Computed values

## Ti3Al5 (Pmmm)
r2SCAN+DMFT at 600 K with a fixed double counting, paramagnetic results
PM-state E_gap (DMFT): 0.0 eV
DMFT mass enhancement: 1.19
Sommerfeld parameter γ per f.u. in dynamical mean-field theory (DMFT): 11.3 mJ/(mol K²)
maximum instantaneous local moment along a single axis (DMFT): 1.62 μ_B
maximum single-axis long-lived local moment of the paramagnetic phase from DMFT: 0.23 μ_B

## interface between Ir3W and zirconia
r2SCAN with HSE06 band edges results
remark: a learned potential made the glass; doubtful
p-SBH: 3.29 eV